The 193Ir Mössbauer spectrum of Ni3Rh3Ir2 (space group C2/m) was studied in DFT (r2SCAN), where its δIS (Ir, rel. to Ir metal) equals 0.80 mm/s.

The 193Ir Mössbauer spectrum of KIrF5 (space group C2/c) was studied in DFT (r2SCAN), where its δIS (Ir, rel. to Ir metal) equals -1.82 mm/s.

Within DFT (r2SCAN), iridium-193 Mössbauer spectra of Ir1 Rh2 V1 (space group Ama2) is found to have a δIS (Ir, rel. to Ir metal) of 1.09 mm/s.

Iridium-193 Mössbauer spectra of Ca1 Ir1 Zn4 (space group Pmma) was studied in DFT (r2SCAN), where its δIS (Ir, rel. to Ir metal) equals 0.55 mm/s.